Ba$_{12}$Rh$_{2}$Ag$_{5}$ (space group C2/m) was studied in r²SCAN, where its unit cell volume (38 atoms) equals 1686 Å³ and its volume per atom equals 44.37 Å³. Within r²SCAN+U+rVV10, LiCuO$_{2}$ (space group P$\bar{1}$) is found to have a cell volume V (24 atoms) of 237.4 Å³ and a volume per atom of 9.890 Å³. Within PBE, TaW (space group Cmmm) is found to have a cell volume V (Z = 2) of 68.07 Å³. Ba$_{2}$FeTaO$_{6}$ (space group Fm$\bar{3}$m) was studied in r²SCAN (remark: not the ground state), where its conventional cell volume (Z = 4) equals 534.6 Å³. monoclinic K$_{2}$SnCl$_{6}$ was studied in r²SCAN+rVV10, where its cell volume V equals 486.9 Å³, its number of formula units Z equals 2 and its volume per atom equals 27.05 Å³. C40 VSi$_{2}$ was studied in LDA, where its unit cell volume equals 110.3 Å³ and its number of atoms in the cell equals 9. Within r²SCAN, HfTiVSi$_{6}$ (space group Cm) is found to have a unit cell volume of 255.4 Å³ and a number of formula units Z of 2. C10H6Br2AgI4N2 (space group P-1) was studied in r²SCAN+D3(BJ), where its volume of the conventional unit cell equals 457.0 Å³ and its number of formula units Z equals 1. Within MACE-MPA-0 (machine-learned potential), CoNi2SiGe5 (space group Imm2) is found to have a unit cell volume of 276.0 Å³ and a number of formula units Z of 2. Within r²SCAN, La$_{2}$TaNbO$_{2}$N$_{4}$ (space group P1) is found to have a unit cell volume of 267.6 Å³ and a number of formula units Z of 2. Within r²SCAN+rVV10, C$_{8}$H$_{12}$ClCu (space group P$\bar{1}$) is found to have a conventional cell volume (44 atoms) of 406.1 Å³ and a volume per atom of 9.230 Å³. Within r²SCAN+U+rVV10, NiFeBr$_{4}$ (space group P2$_{1}$) is found to have a cell volume of 295.6 Å³, a number of formula units Z of 2 and a volume per atom of 24.63 Å³.